Calculated properties

[revPBE+D3] GeSSe, selenium-site iodine (ISe) in a sheet, 1/12 substitution: calculated electronic gap between occupied and empty levels = 0.000 eV
[vdW-DF-C09] MoSeTe (P-3m1), neutral selenium-site vacancy (VSe), biaxially strained by +1.2% in the (0001) plane (ordered-cell indices), supercell of 24 atoms: calculated electronic gap between occupied and empty levels = 0.000 eV
[SCAN] ordered In0.5Ga0.5As0.5Sb0.5 (P3m1), indium-site tin (SnIn), 25% Sn substitution: calculated electronic gap between occupied and empty levels = 0.000 eV
[DFT-PBEsol] NbO2 (I4_1/a), neutral interstitial hydrogen atom (H_{i}), 24-atom supercell: calculated electronic gap between occupied and empty levels = 0.000 eV